* Nb<sub>4</sub>CN<sub>3</sub> [Pmn2<sub>1</sub>]: DFT-PBE cell volume (16 atoms) 173.2 Å³, volume per atom 10.83 Å³
* C<sub>4</sub>H<sub>3</sub>Cl<sub>2</sub>NS [P2<sub>1</sub>/c]: r2SCAN+rVV10 volume of the conventional unit cell 616.9 Å³, number of atoms in the cell 44
* Bi-Pd-Rh compound Bi<sub>8</sub>Pd<sub>3</sub>Rh [C2/m]: PET-MAD-S 1.6 (machine-learned potential) conventional cell volume (Z = 2) 618.9 Å³
* Ag11V12O36 [C2]: r2SCAN+U unit cell volume (118 atoms) 1715 Å³
* Sc6Ge2N [Fm-3m]: DFT-r2SCAN unit cell volume 665.3 Å³, number of formula units Z 4
* Zr2Rh [I4/mcm]: r2SCAN+rVV10 cell volume V 236.4 Å³, number of formula units Z 4
* Nb-W compound NbW<sub>3</sub> [Fm-3m]: AM05 unit cell volume (Z = 4) 255.7 Å³
* TiV2O4 [P2/m]: r2SCAN+U volume of the unit cell (Z = 1) 75.18 Å³
* Sb<sub>3</sub>Te<sub>2</sub>S [P-3m1]: r2SCAN+rVV10 unit cell volume 363.0 Å³, number of formula units Z 2
* LaMnRuSi2 [I-4m2]: DFT-PBEsol unit cell volume 171.0 Å³, number of formula units Z 2
* FeSbP [Pmn21]: DFT-PBEsol cell volume V (Z = 2) 94.57 Å³
* lithium nickel rhodium arsenide LiNiRhAs [P4/nmm]: DFT-r2SCAN unit-cell volume 95.68 Å³, number of formula units Z 2, volume per atom 11.96 Å³
* zircon-type yttrium orthoarsenate [I4<sub>1</sub>/amd]: MACE-MPA-0+D3(BJ) (machine-learned potential) unit cell volume 323.1 Å³, number of atoms in the cell 24
* niobium selenide Nb<sub>5</sub>Se<sub>4</sub> [I4/m]: r2SCAN+rVV10 cell volume V (18 atoms) 337.1 Å³
* Rh-Ag compound RhAg<sub>5</sub> [P4/mmm]: r2SCAN+rVV10 volume of the conventional unit cell (6 atoms) 97.95 Å³, volume per atom 16.33 Å³
* Pt<sub>5</sub>Se<sub>2</sub>S<sub>2</sub> [Pc]: PET-MAD-S 1.6 (machine-learned potential) volume of the unit cell (Z = 2) 321.5 Å³
* lanthanum iron iridium silicide La<sub>2</sub>FeIrSi<sub>4</sub> [Amm2]: DFT-r2SCAN unit cell volume (16 atoms) 299.0 Å³
* Pb<sub>2</sub>Sn<sub>2</sub>S<sub>3</sub>Te [Cm]: SevenNet-0 (machine-learned potential) volume of the unit cell (16 atoms) 451.7 Å³
* alpha-trizinc diphosphide [P4<sub>2</sub>/nmc]: DFT-r2SCAN cell volume V 731.2 Å³, number of atoms in the cell 40
* Ti3N4 [Pnma]: DFT-r2SCAN unit cell volume 279.2 Å³, number of atoms in the cell 28
* potassium scandium titanium oxide KScTi<sub>2</sub>O<sub>6</sub> [P4/mmm]: MACE-MPA-0 (machine-learned potential) volume of the unit cell 115.7 Å³, number of formula units Z 1, volume per atom 11.57 Å³
* vanadium molybdenum carbide VMoC [R-3m]: DFT-r2SCAN volume of the unit cell (hexagonal axes, 18 atoms) 209.7 Å³
* W-Pt-Cu compound WPt<sub>2</sub>Cu [Pmmm]: DFT-r2SCAN unit cell volume 57.69 Å³, number of atoms in the cell 4
* Ru2GeSi [P21]: PET-OMAD-S (machine-learned potential) volume of the conventional unit cell (8 atoms) 107.7 Å³